Task: estimate the r²SCAN+rVV10 result for amorphous Si-B-O-N (cation ratio Si:B = 95:5, N/(N+O) = 0.59) (remark: a learned potential made the glass).
Answer: electronic dielectric constant 3.37 and static dielectric constant 7.19